Compound & Space group & System & Functional & Remark & Result \\
\hline
V6Mg2Cu8BaO26 & Pm, monoclinic & - & hybrid DFT (HSE06) & - & theoretical minimum direct band gap 3.02 eV \\
Mg2TiO4 (magnesium orthotitanate) & P4_122, tetragonal & excess electron self-trapped as a small polaron & DFT (r2SCAN) & - & E_trap 0.72 eV; trap level below the conduction band edge 1.72 eV; lattice deformation energy 1.00 eV \\
Ni3PtO6 & R3, rhombohedral & - & DFT (PBEsol) & - & Hill-averaged shear modulus G_H 82.48 GPa; E_VRH 220.4 GPa; stiffness matrix element C11 344.6 GPa; stiffness matrix element C12 180.9 GPa; stiffness matrix element C13 172.0 GPa; stiffness matrix element C33 287.8 GPa \\
RuMo2Nb3 & Cmmm, orthorhombic & - & DFT (r2SCAN) & - & magnetic moment per atom 0.0 μB per atom \\
Tl2HoYSe4 & P2/m & - & r2SCAN+rVV10 & 4f levels left out & energy above the hull (EAH) 0.0 meV atom⁻¹; ρ_calc 7.17 g/cm^3; ΔH_f (incl. SOC) -1.574 eV atom⁻¹ \\
Nb2WReSe8 & Pmm2 & Bi substituting for Re, 1 in 4 & rVV10 & - & substitution energy E_sub 0.6 eV \\
PtRh4La2Sb3 & P-4m2, tetragonal & - & DFT (r2SCAN) & - & ρ_calc 9.92 g/cm^3 \\
Sr2CaSbN & P4/mmm & - & r2SCAN+rVV10 & - & formation energy per atom -1.2 eV atom⁻¹ \\
Cd2Pb4O4BrCl3 & P1, triclinic & - & r2SCAN+rVV10 & - & lattice constant a 6.446 angstrom; b-axis length 7.006 angstrom; lattice constant c 7.647 angstrom; ρ_calc 7.099 g/cm^3; mean nearest-neighbour distance 2.368 angstrom; shortest bond length from O to its first coordination sphere 2.144 angstrom \\
In4Cu3Sr8N5 & Immm, orthorhombic & - & r2SCAN+rVV10 & - & theoretical bandgap 0.0 eV \\
UFr2O2S2 & C2/m, monoclinic & - & r2SCAN+rVV10 & - & EFG tensor eigenvalue V_zz for Fr 11.4 ×10²¹ V/m²; (V_xx − V_yy)/V_zz at the Fr site 0.80; EFG tensor eigenvalue V_zz for U 47.1 ×10²¹ V/m²; (V_xx − V_yy)/V_zz at the U site 0.75; EFG tensor eigenvalue V_zz for O 0.94 ×10²¹ V/m²; (V_xx − V_yy)/V_zz at the O site 0.85 \\
Ag4PtPd5 & P4/mmm, tetragonal & - & DFT (r2SCAN) & - & shear elastic modulus 48.9 GPa; Young's modulus of elasticity 133 GPa; Poisson's ratio 0.36; ρ_calc 12.2 g/cm^3; bulk modulus B 153 GPa; A_U 1.1 \\